DFT-r2SCAN gives Sc6Rh16Si7 (Fm-3m) a unit cell volume (116 atoms) of 1702 Å³.